Ta2VO6 (C2/m); r²SCAN; volume of the unit cell 224.3 Å³; number of atoms in the cell 18; volume per atom 12.46 Å³
TiZrHfTe6 (Cm); rev-vdW-DF2; volume of the unit cell (18 atoms) 517.5 Å³
OsRbCsO4 (I-4); MACE-MPA-0 (machine-learned potential); volume of the unit cell (Z = 2) 388.6 Å³
millerite (nickel(II) sulfide) (R3m); PBE+D3 (remark: D3 may have made this false); volume of the unit cell (hexagonal axes) 241.0 Å³; number of atoms in the cell 18
CuCdAu2Sc2 (I4/mmm); r²SCAN; volume of the unit cell 433.2 Å³; number of atoms in the cell 24; volume per atom 18.05 Å³
Ti2TaMo3 (P4mm); TM; volume of the unit cell 96.67 Å³; number of atoms in the cell 6
CoTa (Pm-3m); MS2 (remark: not the ground state); volume of the unit cell (2 atoms) 28.47 Å³
rutile GeO2 (P42/mnm); r²SCAN; volume of the unit cell 56.10 Å³; number of formula units Z 2
AuCs4I3 (P4/mmm); r²SCAN+rVV10; volume of the unit cell (8 atoms) 357.3 Å³
Bi3Se4 (R-3m); GFN1-xTB (tight binding) (remark: doubtful: it relaxed to a cell whose proportions differ from the given one's by over 8%); volume of the unit cell (hexagonal axes) 542.3 Å³; number of atoms in the cell 21
HfSc2N (P6_3/mmc); r²SCAN; volume of the unit cell (Z = 2) 139.7 Å³
half-Heusler FeTaSb; r²SCAN+rVV10; volume of the unit cell 205.1 Å³; number of formula units Z 4; volume per atom 17.09 Å³
WTiB3 (Cmcm); r²SCAN; volume of the unit cell 184.6 Å³; number of atoms in the cell 20; volume per atom 9.230 Å³
Ni3Sc12N12H2 (Immm); r²SCAN; volume of the unit cell (Z = 2) 628.7 Å³; volume per atom 10.84 Å³
In11Y12AsS36 (Pm); HSE06+D3; volume of the unit cell (60 atoms) 1576 Å³
α-As2Te3 (C2/m); r²SCAN+D4; volume of the unit cell 591.4 Å³; number of atoms in the cell 20
Mg2Cd3Se4Te (Imm2); TM; volume of the unit cell 568.7 Å³; number of formula units Z 2; volume per atom 28.43 Å³
Ta4C2PCl (P-3m1); r²SCAN+rVV10; volume of the unit cell (Z = 2) 230.4 Å³
rock-salt zirconium nitride (Fm-3m); CHGNet 0.3.0 (machine-learned potential); volume of the unit cell (8 atoms) 98.28 Å³; volume per atom 12.28 Å³
SnCd3Se2Te2 (R3m); PET-MAD-S 1.6 (machine-learned potential); volume of the unit cell (hexagonal axes) 636.7 Å³; number of atoms in the cell 24
trirutile WNbLiO6; HSE06; volume of the unit cell (Z = 2) 203.0 Å³; volume per atom 11.28 Å³
ZnBeGeSiAs4 (I-4); HSE06; volume of the unit cell 331.5 Å³; number of atoms in the cell 16; volume per atom 20.72 Å³
potassium nonachloroditungstate(III) (K3W2Cl9) (P6_3/m); r²SCAN+U+rVV10; volume of the unit cell 733.0 Å³; number of formula units Z 2
Ga3In2 (R-3m); r²SCAN; volume of the unit cell (hexagonal axes) 326.7 Å³; number of formula units Z 3
ZrSeTe (I2_12_12_1); MACE-MPA-0 (machine-learned potential); volume of the unit cell 510.4 Å³; number of atoms in the cell 12; volume per atom 42.53 Å³
Zn2Hg4SeTe5 (Cm); PET-MAD-S 1.6 (machine-learned potential); volume of the unit cell (Z = 2) 768.2 Å³; volume per atom 32.01 Å³
AgCu3Cl4 (P-43m); PET-OMAD-S+D3(BJ) (machine-learned potential); volume of the unit cell (Z = 1) 154.9 Å³
SnZr3O8 (Pc); HSE06; volume of the unit cell (24 atoms) 281.5 Å³; volume per atom 11.73 Å³
niobium indium carbide MAX phase; r²SCAN; volume of the unit cell (Z = 2) 126.6 Å³
Zn2Hg2S3Se (P3m1); PBE; volume of the unit cell 195.0 Å³; number of atoms in the cell 8
As2OSe2 (C2/m); HSE06+D3(BJ); volume of the unit cell 405.2 Å³; number of atoms in the cell 20
Ti4Ru3Cu3 (Pnma); r²SCAN; volume of the unit cell 1096 Å³; number of atoms in the cell 80; volume per atom 13.70 Å³